DFT results

Within DFT-r2SCAN, intermetallic SrCo6Ga12 (space group R-3m) is found to have a hull distance of 103 meV per atom, an atomisation energy per atom of 3.55 eV/atom, a DOS at EF of 0.49 per eV per atom, a Sommerfeld constant without mass enhancement of 21.8 mJ/(mol K²) and a crystal density of 7.34 g/cc.
intermetallic Sr2Au3Al (space group Pmm2) was studied in DFT-r2SCAN, where its hull distance equals 46 meV per atom, its atomisation energy per atom equals 3.64 eV/atom, its DOS at EF equals 0.58 per eV per atom, its Sommerfeld constant without mass enhancement equals 8.22 mJ/(mol K²), its crystal density equals 8.59 g/cc and its energy of formation including the spin-orbit interaction equals -0.740 eV/atom.
The (100) surface of intermetallic NiBi4 (space group P4/nbm) (6.5 Å film) was studied in PBEsol+DMFT, where its Sommerfeld coefficient γ equals 8.195 mJ/(mol K²).
Within r2SCAN+U, protactinium neptunium oxide (Pa2NpO6) (space group P-3m1) is found to have a hull distance of 0.0 meV per atom, a DOS at EF of 0.31 per eV per atom, a Sommerfeld constant without mass enhancement of 6.57 mJ/(mol K²), a crystal density of 10.63 g/cc and a N(EF) with SOC of 0.45 per eV per atom.